Task: estimate the HSE06 result for V3O2(BO3) in P21212.
Answer: highest V on-site moment magnitude within atom-centered spheres 2.15 μB

Task: estimate the HSE06 result for the cadmium manganese chloride CdMn$_5$Cl$_{12}$ in C2/m.
Answer: highest Mn on-site moment magnitude within atom-centered spheres 4.51 μB

Q: What does HSE06 give for the magnesium zinc vanadium oxide MgZn$_2$V$_3$O$_8$ in C2/m?
A: The highest V on-site moment magnitude within atom-centered spheres is 1.47 μB.

Task: estimate the HSE06 result for Cs2UBr2Cl4 in I4/mmm.
Answer: highest U on-site moment magnitude within atom-centered spheres 1.86 μB

Q: What does HSE06 give for the niobium tungsten oxide Nb$_9$WO$_{25}$ in P4/n?
A: The highest Nb on-site moment magnitude within atom-centered spheres is 0.17 μB.

Q: What does HSE06 give for MnFeCl4 in C2/m?
A: The highest Mn on-site moment magnitude within atom-centered spheres is 4.49 μB and the highest Fe on-site moment magnitude within atom-centered spheres is 3.63 μB.

Q: What does HSE06 give for NH4CuPO4·H2O in P21/c?
A: The highest Cu on-site moment magnitude within atom-centered spheres is 0.77 μB.

Task: estimate the HSE06 result for Fe$_2$SbCl$_8$ in C2/m.
Answer: highest Fe on-site moment magnitude within atom-centered spheres 3.63 μB and highest Cl on-site moment magnitude within atom-centered spheres 0.12 μB

Q: What does HSE06 give for the rubidium rhodium oxide Rb$_3$Rh$_2$O$_4$ in Cmcm?
A: The highest Rh on-site moment magnitude within atom-centered spheres is 0.93 μB.

Task: estimate the HSE06 result for the calcium nickel oxide CaNi$_2$O$_4$ in C2/m.
Answer: highest Ni on-site moment magnitude within atom-centered spheres 0.92 μB and highest O on-site moment magnitude within atom-centered spheres 0.12 μB

Q: What does HSE06 give for the strontium manganese fluoride SrMnF$_4$ in Cmcm?
A: The highest Mn on-site moment magnitude within atom-centered spheres is 4.16 μB.

Q: What does HSE06 give for AgSO$_4$·H$_2$O in P$\bar{1}$?
A: The highest Ag on-site moment magnitude within atom-centered spheres is 0.56 μB.

Task: estimate the HSE06 result for the potassium chromium tin chloride KCrSn$_2$Cl$_8$ in P$\bar{1}$.
Answer: highest Cr on-site moment magnitude within atom-centered spheres 2.75 μB

Q: What does HSE06 give for C$_7$H$_{10}$CoN$_2$O$_{11}$ in P$\bar{1}$?
A: The highest Co on-site moment magnitude within atom-centered spheres is 2.65 μB.

Task: estimate the HSE06 result for the potassium uranium tantalum oxide K$_4$UTa$_3$O$_{12}$ in Im$\bar{3}$m.
Answer: highest U on-site moment magnitude within atom-centered spheres 0.87 μB

Q: What does HSE06 give for the potassium barium uranium oxide KBa$_2$UO$_5$ in Immm?
A: The highest U on-site moment magnitude within atom-centered spheres is 0.88 μB.

Task: estimate the HSE06 result for the barium vanadium oxide BaV$_{13}$O$_{18}$ in P1.
Answer: highest V on-site moment magnitude within atom-centered spheres 1.98 μB

Task: estimate the HSE06 result for the cesium gallium titanium chloride Cs$_2$GaTiCl$_6$ in Immm.
Answer: highest Ti on-site moment magnitude within atom-centered spheres 0.83 μB

Task: estimate the HSE06 result for the niobium molybdenum telluride NbMo$_2$Te$_6$ in C2/m.
Answer: highest Mo on-site moment magnitude within atom-centered spheres 0.79 μB

Task: estimate the HSE06 result for the zinc nickel manganese oxide Zn$_3$Ni$_2$Mn$_4$O$_{12}$ in C2/c.
Answer: highest Mn on-site moment magnitude within atom-centered spheres 3.33 μB and highest Ni on-site moment magnitude within atom-centered spheres 1.68 μB

Q: What does HSE06 give for the barium cobalt uranium oxide Ba$_2$CoUO$_6$ in Fm$\bar{3}$m?
A: The highest Co on-site moment magnitude within atom-centered spheres is 2.63 μB.

Task: estimate the HSE06 result for Na2CrSnBr6 in P1.
Answer: highest Cr on-site moment magnitude within atom-centered spheres 3.59 μB

Task: estimate the HSE06 result for the manganese vanadium chloride MnVCl$_4$ in Imma.
Answer: highest Mn on-site moment magnitude within atom-centered spheres 4.51 μB and highest V on-site moment magnitude within atom-centered spheres 2.50 μB

Task: estimate the HSE06 result for Cs$_2$WI$_2$Cl$_4$ in I4/mmm.
Answer: highest W on-site moment magnitude within atom-centered spheres 1.21 μB

Task: estimate the HSE06 result for MgV$_3$(P$_2$O$_7$)$_2$ in P2$_1$/c.
Answer: highest V on-site moment magnitude within atom-centered spheres 2.23 μB

Q: What does HSE06 give for KLiFeCl5 in C2/c?
A: The highest Fe on-site moment magnitude within atom-centered spheres is 3.94 μB and the highest Cl on-site moment magnitude within atom-centered spheres is 0.14 μB.

Q: What does HSE06 give for CeNi(PO$_4$)$_2$ in P$\bar{3}$m1?
A: The highest Ni on-site moment magnitude within atom-centered spheres is 1.76 μB.

Task: estimate the HSE06 result for Ba$_4$NiSbO$_8$ in Cmmm.
Answer: highest Ni on-site moment magnitude within atom-centered spheres 1.13 μB and highest O on-site moment magnitude within atom-centered spheres 0.12 μB

Task: estimate the HSE06 result for rubidium sesquioxide (Rb$_4$(O$_2$)$_3$) in P1.
Answer: highest O on-site moment magnitude within atom-centered spheres 0.29 μB

Q: What does HSE06 give for the manganese titanium oxide MnTi$_2$O$_5$ in Cmcm?
A: The highest Mn on-site moment magnitude within atom-centered spheres is 4.09 μB.

Q: What does HSE06 give for K2TlMnI6 in P1?
A: The highest Mn on-site moment magnitude within atom-centered spheres is 4.52 μB and the highest Tl on-site moment magnitude within atom-centered spheres is 0.18 μB.

Q: What does HSE06 give for the praseodymium nickel zirconium oxide Pr$_2$NiZrO$_6$ in P2$_1$/c (remark: 4f moments left out)?
A: The highest Ni on-site moment magnitude within atom-centered spheres is 1.72 μB.